DFT results

Task: estimate the r2SCAN meta-GGA result for Sc3(SeO3)4F (P6_3, no. 173).
Answer: incompressibility 56 GPa

Q: What does r2SCAN+U give for the strontium iron oxide SrFe2O4 (P2_1/c, no. 14)?
A: The incompressibility is 82 GPa.

Q: What does r2SCAN+U give for the strontium cobalt fluoride SrCo2F6 (P-31m, no. 162)?
A: The incompressibility is 75 GPa.

Q: What does r2SCAN meta-GGA give for Y2Pt4Al3Si (P-4m2)?
A: The incompressibility is 148 GPa.

Task: estimate the r2SCAN meta-GGA result for Ga2SeS2 (Cc, no. 9).
Answer: incompressibility 37 GPa

Q: What does r2SCAN meta-GGA give for the Zr-Ni-Zn compound ZrNiZn2 (Cmcm, no. 63)?
A: The incompressibility is 134 GPa.

Task: estimate the r2SCAN meta-GGA result for perovskite-type NdRh3B.
Answer: incompressibility 185 GPa

Task: estimate the r2SCAN meta-GGA result for the magnesium gallium oxide MgGa2O4 (P2_1/c, no. 14).
Answer: incompressibility 93 GPa
Experiment gives MgGa2O4 (spinel, Fd-3m) a bulk modulus of 192 GPa (derived from measured elastic constants).

Q: What does rigid-ion Morse (force field) give for the magnesium aluminum oxide Mg3Al2O6 (R3m, no. 160)?
A: The incompressibility is 172 GPa.

Q: What does r2SCAN meta-GGA give for xenotime-type GdAsO4?
A: The incompressibility is 135 GPa.

Task: estimate the r2SCAN meta-GGA result for Sm3SbO3 (C2/m).
Answer: incompressibility 101 GPa

Q: What does r2SCAN meta-GGA give for RuO2 (P42/mnm)?
A: The incompressibility is 265 GPa.
Experimentally, it has a bulk modulus of 270 GPa.

Q: What does r2SCAN+rVV10 give for the rhodium indium arsenide Rh5InAs2 (Pbam, no. 55)?
A: The incompressibility is 138 GPa.

Task: estimate the r2SCAN meta-GGA result for the Ti-Ni-Cu compound TiNi6Cu (P4/mmm, no. 123).
Answer: incompressibility 208 GPa

Task: estimate the r2SCAN meta-GGA result for the neodymium rhodium silicide Nd2RhSi3 (P6/mmm, no. 191).
Answer: incompressibility 105 GPa

Task: estimate the r2SCAN+rVV10 result for BiMnIn2S6 (P21/m).
Answer: incompressibility 36 GPa